* Au1 Ba4 Zn1 (P4/mmm): DFT-r2SCAN conventional cell volume (6 atoms) 258.6 Å³, volume per atom 43.10 Å³
* Ge1 S2 Y3 (P-3m1): r2SCAN+D3(BJ)-ATM+SOC conventional cell volume 135.3 Å³, number of atoms in the cell 6
* ordered In2Hf0.5Ti0.5Se3 (Pm): rev-vdW-DF2 conventional cell volume (12 atoms) 314.1 Å³
* Sc3Br2ClI6 (Cm): r2SCAN+D3(BJ) conventional cell volume 1019 Å³, number of atoms in the cell 24